First-principles data

Calculations on Y2Ag2SiGe (P-3m1) (2 + 2 superlattice) with DFT-PBEsol (remark: doubtful: the k-mesh, or the interpolation on it, may be too coarse) yield an electronic DOS in a window of about ±0.4 eV centered on the Fermi energy of 0.374 states/eV per atom.
With DFT-r2SCAN, we obtain for LaCo2Al5 (Immm, No. 71) a R(450 nm) of 47 %, a R(550 nm) of 46 %, a R(633 nm) of 47 % and a R(650 nm) of 47 %.
With r2SCAN+SOC, we obtain for p-type conduction in tetragonal PdO (remark: The undoped crystal's own electrons and holes change the coefficient by 10 μV/K or more up to 10²¹ per cm³ at 300 K, up to 10²¹ at 600 K and up to 10²¹ at 900 K, and the second set's often at heavier doping and lower temperature too. Those values hang on the overlap, and on giving electrons and holes the same relaxation time. r2SCAN can close a real gap) a Seebeck coefficient α for a doping density of 1e+18/cm³ at room temperature of 17 μV/K, a Seebeck coefficient α for a doping density of 1e+19/cm³ at room temperature of 18 μV/K, a Seebeck coefficient α for a doping density of 1e+20/cm³ at room temperature of 23 μV/K and a Seebeck coefficient α for a doping density of 1e+21/cm³ at room temperature of 47 μV/K.
Calculations on Pb_{Ge} in yavapaiite-type SrGeP2O8 (C2/m, No. 12) (1-in-4 replacement) with SevenNet-0 (machine-learned potential) yield an energy of substitution of 2.70 eV.